Computed values

[r²SCAN] LaFeBN (P4/nmm, No. 129): Re εr at 633 nm wavelength = 5.5, imaginary part of the dielectric function at 633 nm = 13
[r²SCAN] LaIr3Ga4 (P4/mmm, No. 123): Re εr at 633 nm wavelength = -0.12, imaginary part of the dielectric function at 633 nm = 20
[r²SCAN] CaPtZn3 (Cmcm, No. 63): Re εr at 633 nm wavelength = -19, imaginary part of the dielectric function at 633 nm = 16
[r²SCAN] Zr4CuAu (P4/mmm, No. 123): Re εr at 633 nm wavelength = 1.3, imaginary part of the dielectric function at 633 nm = 23
[r²SCAN] LaCuGa2 (Cmcm, No. 63): Re εr at 633 nm wavelength = 0.41, imaginary part of the dielectric function at 633 nm = 29
[r²SCAN] BaMgInGa2 (I-4m2): Re εr at 633 nm wavelength = 2.3, imaginary part of the dielectric function at 633 nm = 21
[r²SCAN] MgNbRu2 (P4/mmm, No. 123): Re εr at 633 nm wavelength = 14, imaginary part of the dielectric function at 633 nm = 26
[r²SCAN] SrNi4Ga6 (P-6m2, No. 187): Re εr at 633 nm wavelength = -11, imaginary part of the dielectric function at 633 nm = 19